Computed values

When triclinic C₁₀H₉N₃O₂S₂ (P1̄) is calculated with r²SCAN+rVV10, the conduction-band density-of-states effective mass is 5.8 mₑ, the electron effective density of states (Nc) at 300 K is 3.5e+20 cm⁻³, the energy separation between the two lowest conduction bands is 0.07 eV, the hole effective mass mp* is 4.0 mₑ, the mh* (DOS) is 5.5 mₑ and the 300 K effective density of valence-band states NV is 3.2e+20 cm⁻³. When AgRh2F12 (P-1) is calculated with r²SCAN+rVV10, the distance between the nearest rhodium and fluorine atoms is 1.81 Å and the distance between the nearest silver and fluorine atoms is 2.14 Å. When rhombohedral Sb₂TeSe₂ (0001) (R3̄m) is calculated with r²SCAN+rVV10, the surface ionization potential (IP) is 5.4 eV. When LaGa2 (P6/mmm) is calculated with r²SCAN, the net spin moment is 0.0 Bohr magnetons per atom. We ran r²SCAN on tetragonal Sr₂MgAg₃Sn₄ (P4̄m2) and found that its elastic constant C11 is 73.4 GPa, its elastic constant C12 is 31.9 GPa, its elastic constant C13 is 49.0 GPa, its elastic constant C33 is 82.0 GPa, its elastic constant C44 is 21.2 GPa and its elastic constant C66 is 25.9 GPa. We ran r²SCAN on IrNb3Te6 (P6322) and found that its electron occupation of the 5p subshell per tellurium atom is 4.1 and its band center ε_5p − EF of occupied Te states is -3.91 eV. When GdCu5 (P6/mmm) is calculated with r²SCAN, the elastic constant C11 is 172 GPa, the elastic constant C12 is 90.2 GPa, the elastic constant C13 is 91.8 GPa, the elastic constant C33 is 202 GPa and the elastic constant C44 is 47.4 GPa. When hexagonal BaGa(BO₃)F₂ (101̄0) (P6̄2c) is calculated with r²SCAN, the γ_surf is 0.9 J/m2. When ZrIr3B4 (P63/m) is calculated with r²SCAN, the bulk elastic modulus is 276 GPa. We ran r²SCAN on hexagonal Mg₃Ir₂PtIn₃ (P6̄2m) and found that its bulk resistivity times mean free path along the axis where the product is largest is 18.4 ×10⁻¹⁶ Ω m². We ran r²SCAN on NaCr3V2Se8 (C2/m) and found that its magnetic moment at the V site is 1.85 μB. When trigonal RbSbTeO₆ (P312) is calculated with r²SCAN, the linear pressure coefficient of Eg is 61.7 meV/GPa, the calculated volumetric deformation potential of the energy gap is -2.60 eV, the calculated V(∂Eg^dir/∂V) is -2.54 eV and the hydrostatic bulk modulus is 42.1 GPa. We ran r²SCAN on rhombohedral ThSc₂ (R3̄m) and found that its reflectance at 450 nm is 69 %, its reflectance at 550 nm is 69 %, its reflectance at 633 nm is 64 % and its reflectance at 650 nm is 63 %. We ran r²SCAN on tetragonal SrCaO₂ (P4/mmm) (T = 300 K) and found that its median free path of the heat carriers is 30 nm, its median vg (heat carriers) is 3.7 km s⁻¹ and its median relaxation time of heat-carrying phonons is 7.6 ps. When tetragonal NaDyO₂ (I4₁/amd) is calculated with r²SCAN, the ΔHf is -3.1 eV atom⁻¹. We ran r²SCAN+rVV10 on C13H13FN2OS (P-1) and found that its elastic constant C44 is 7.0 GPa, its elastic constant C55 is 3.3 GPa, its elastic constant C66 is 5.2 GPa, its elastic constant C14 is 0.0 GPa, its elastic constant C15 is 0.1 GPa and its elastic constant C16 is 1.4 GPa. When La2Rh3AgAs4 (P-4m2) is calculated with r²SCAN, the electron occupation of the 5d subshell per lanthanum atom is 2.2, the band center ε_5d − EF of occupied La states is -2.75 eV, the electron occupation of the 4f subshell per lanthanum atom is 0.2, the band center ε_4f − EF of occupied La states is -1.82 eV, the electron occupation of the 4d subshell per rhodium atom is 8.3 and the band center ε_4d − EF of occupied Rh states is -2.71 eV. We ran PET-OMAD-S (machine-learned potential) on monoclinic Na₂ZnSnSSe₃ (Cm) and found that its V/N is 25 Å³ per atom. We ran r²SCAN shifted to the HSE06 gap on monoclinic Sm₃ONSe₂ (C2/m) and found that its static index of refraction (electronic only) is 2.45, its high-frequency dielectric constant is 6.02, its n(589 nm) is 2.61, its optical anisotropy Δn in the long-wavelength limit is 0.057, its birefringence Δn at 589 nm is 0.082 and its Abbe coefficient is 12. We ran r²SCAN+rVV10 with HSE06 band edges on Fd3̄m ZnGa₂O₄(100)/P1̄ Nb₂Se₉(001) and found that its VBM of ZnGa₂O₄ relative to Nb₂Se₉ is -3.50 eV and its CBM of ZnGa₂O₄ relative to Nb₂Se₉ is -0.57 eV. We ran r²SCAN+rVV10 on rhombohedral CsLaIn₂Br₆ (R3) and found that its average Bader volume of Cs is 40.6 Å3, its average Bader volume of La is 22.6 Å3, its average Bader volume of In is 34.1 Å3 and its average Bader volume of Br is 42.2 Å3. We ran r²SCAN+rVV10 on P4/mmm TiAlN2(001) [rock salt (100)] on F-43m ScAuSn(110), fit 2 (remark: this method failed a lab check: work of separation) and found that its interfacial work of separation is 1.77 J/m2. We ran r²SCAN on tetragonal SrMn₂AsP (I4mm) (T = 600 K) and found that its median free path of the heat carriers is 7.5 nm, its median vg (heat carriers) is 2.2 km s⁻¹ and its median relaxation time of heat-carrying phonons is 3.2 ps. When tetragonal Fe₄Ni₁₅Zn (P4/mmm) is calculated with r²SCAN, the ΔHf is -0.1 eV atom⁻¹. When Ag2In2Te3Se (C2) is calculated with r²SCAN and r²SCAN+rVV10, the highest polar longitudinal optical phonon frequency is 209 cm^-1. We ran r²SCAN on orthorhombic Dy(SeO₃)Cl (Pnma) and found that its V/N is 19 Å³ per atom. When rock-salt TaC (Fm3̄m) is calculated with r²SCAN, the relative increase in electrical resistivity with temperature at 300 K is 0.39 % per K, the electrical resistivity at 77 K is 3.2 μΩ cm, the 8 nm wire resistivity at 300 K along the best of three axes is 24 μΩ cm, the current-weighted MFP at 300 K is 3.7 nm, the Drude scattering time τ at 300 K is 3.6 fs and the κe (Wiedemann–Franz, 300 K) is 38 W/m-K. When monoclinic SrCaNi (P2₁/m) is calculated with r²SCAN+rVV10, the elastic constant C11 is 28.2 GPa, the elastic constant C12 is 16.8 GPa, the elastic constant C22 is 52.1 GPa, the elastic constant C23 is 5.7 GPa and the elastic constant C33 is 38.0 GPa. When monoclinic Rh₃Pt₂Cu (C2/m) is calculated with r²SCAN, the D(EF) is 1.17 per eV per atom. We ran r²SCAN on Ho(SeO3)Cl (Pnma) (at 300 K) and found that its median free path of the heat carriers is 20 nm, its median vg (heat carriers) is 2.2 km s⁻¹ and its median relaxation time of heat-carrying phonons is 6.5 ps. We ran r²SCAN on cubic Hf₆Os₇Al₁₆ (3 1 1) (Fm3̄m) and found that its γ_surf is 2.1 J/m2. When tetragonal Y₆GeV₅O₂₄ (I4̄m2) is calculated with r²SCAN+U, the ΔHf is -3.1 eV atom⁻¹.